{"compound": "hcp Pb", "space_group": "P6_3/mmc", "method": "SevenNet-l3i5 (machine-learned potential)", "unit-cell volume (2 atoms) [Å³]": 64.02, "volume per atom [Å³]": 32.01}
{"compound": "HfPtSi", "space_group": "Pnma", "method": "GGA-PBE", "volume of the conventional unit cell [Å³]": 194.8, "number of formula units Z": 4}
{"compound": "orthorhombic La2CuO4", "method": "GGA-PBE", "cell volume [Å³]": 392.0, "number of formula units Z": 4, "volume per atom [Å³]": 14.00}
{"compound": "LuTe", "space_group": "F-43m", "method": "PET-OMat-S (machine-learned potential)", "unit-cell volume [Å³]": 308.8, "number of atoms in the cell": 8}
{"compound": "CsK3GaI5", "space_group": "P1", "method": "GGA-PBEsol", "unit cell volume (10 atoms) [Å³]": 440.6}
{"compound": "Cd3Te2Br2", "space_group": "P4_2/nmc", "method": "r2SCAN+rVV10", "unit cell volume (Z = 2) [Å³]": 457.0, "volume per atom [Å³]": 32.64}
{"compound": "AgMgInSe3", "space_group": "Cm", "method": "r²SCAN", "cell volume [Å³]": 330.1, "number of formula units Z": 2}
{"compound": "Mn3C4Sb", "space_group": "C2/m", "method": "r2SCAN+rVV10", "unit cell volume [Å³]": 474.6, "number of atoms in the cell": 32}